When a CeThO4(10-17) slab [R-3m, no. 166] is calculated with r²SCAN, the specific surface energy is 1.0 J m-2.
When a BiZrO4(010) slab [P-1, no. 2] (top layer 2 O, then Bi) is calculated with r²SCAN, the specific surface energy is 0.8 J m-2.
We ran r2SCAN+rVV10 on a CBr3F(120) slab [Pnma, no. 62] and found that its specific surface energy is 0.1 J m-2.
When the (101) surface of Ag2In2SeS3 [C2] is calculated with r²SCAN, the specific surface energy is 0.5 J m-2.
We ran r²SCAN on an YbNi(100) slab [Pnma, no. 62] (top layer Yb, then Ni) and found that its specific surface energy is 1.3 J m-2.
We ran r²SCAN on a FePt4(101) slab [I4/m, no. 87] (top layer half a layer of Fe, then Pt) and found that its specific surface energy is 2.0 J m-2.
When a NaCoF3(110) slab [Cmcm, no. 63] (5.7 Å film) is calculated with r²SCAN, the specific surface energy is 0.6 J m-2.
When a CdMoN2(10-15) slab [P63/mmc, no. 194] is calculated with r²SCAN, the specific surface energy is 1.3 J m-2.
We ran r2SCAN+rVV10 on the (100) surface of C6H15NO8 [P21] (ending in H (out of HO) over H, O (out of HO) and H) and found that its specific surface energy is 0.2 J m-2.
When the (221) surface of BaPt3Zn2 [Cmmm] is calculated with r2SCAN+rVV10, the specific surface energy is 1.3 J m-2.
We ran r²SCAN on a TiFeIr2(221) slab [Fm-3m, no. 225] and found that its specific surface energy is 2.3 J m-2.
We ran r²SCAN on a Mn4Co4Ni(10-12) slab [P-3m1, no. 164] and found that its specific surface energy is 1.8 J m-2.
When a Co3Cu2Al8(110) slab [Cmmm, no. 65] (13.1 Å film) is calculated with PET-OMat-S (machine-learned potential), the specific surface energy is 1.3 J m-2.
We ran r²SCAN on the (0001) surface of CsLuAu2Sb2 [P63/mmc] (another cut) and found that its specific surface energy is 0.5 J m-2.
When a Zr3Ag4(110) slab [I4/mmm, no. 139] is calculated with r²SCAN, the specific surface energy is 1.5 J m-2.
When an ErHg3(0001) slab [P63/mmc, no. 194] (top layer ErHg3, then ErHg3) is calculated with r²SCAN, the specific surface energy is 0.7 J m-2.
When a Na4AuBi(112) slab [I41/amd, no. 141] is calculated with r²SCAN, the specific surface energy is 0.2 J m-2.
We ran r²SCAN on a Nd4InTe3(100) slab [I4/mmm, no. 139] and found that its specific surface energy is 0.5 J m-2.
We ran r²SCAN on a Ni8ZnSi2(011) slab [Immm, no. 71] (no spin) and found that its specific surface energy is 2.1 J m-2.
We ran r²SCAN on an Y4Si2O7S3(101) slab [I41/amd, no. 141] (top layer half a layer of S, then Si) and found that its specific surface energy is 1.0 J m-2.
When the (0001) surface of HgAsP [R3m] is calculated with r2SCAN+rVV10, the specific surface energy is 0.2 J m-2.
When an As15Te2S16Br15(30-2) slab [P1, no. 1] is calculated with r2SCAN+rVV10, the specific surface energy is 0.2 J m-2.
When an Y3ScO6(21-31) slab [R-3, no. 148] is calculated with r²SCAN, the specific surface energy is 1.4 J m-2.
We ran r2SCAN+U on the (111) surface of ScCrF6 [Fm-3m] (ending in half a plane of Cr over 3 F) and found that its specific surface energy is 0.9 J m-2.
We ran r2SCAN+rVV10 on a CdIn4As4Se(11-20) slab [R3m, no. 160] (top layer CdIn4As4Se, then CdIn4As4Se) and found that its specific surface energy is 0.7 J m-2.
We ran r²SCAN on the (101) surface of ZnAs [Pbca] and found that its specific surface energy is 0.6 J m-2.
We ran r2SCAN+U on the (100) surface of NiAlO2 [P21/m] and found that its specific surface energy is 1.1 J m-2.
When a PbAl9P9Te2S36(001) slab [P1, no. 1] is calculated with r2SCAN+rVV10, the specific surface energy is 0.1 J m-2.
We ran r²SCAN on a Na12BiNb3O16(11-20) slab [R3m, no. 160] and found that its specific surface energy is 1.0 J m-2.
When an epsilon-Cu3Sb(001) slab [Pmmn, no. 59] (top layer Sb, then Cu) is calculated with r²SCAN, the specific surface energy is 0.3 J m-2.
We ran r²SCAN on a Ti9Pt7N2(110) slab [Pm-3m, no. 221] and found that its specific surface energy is 2.2 J m-2.
When the (21-30) surface of C14 HfAl2 [P63/mmc] is calculated with PBEsol, the specific surface energy is 1.9 J m-2.